Simulation summary

zirconium thallium carbide (R3̄m) was studied in r2SCAN, where its density equals 8.95 g/cm³, its energy above competing phases equals 16 meV/atom, its cohesive energy equals 6.01 eV/atom and its states at Fermi level equals 0.28 per eV per atom. Experiment gives Zr2TlC (M2AX (211 MAX phase), P63/mmc) a density of 9.17 g/cm³ (theoretical density from lattice parameters).
The (101̄1) surface of Ga₂Ir₂Ta₂Zr (R3̄m) (film 3.7 angstroms in thickness) was studied in LDA (remark: doubtful: it includes the strain energy of another functional's geometry), where its surface energy equals 2.5 J/m2.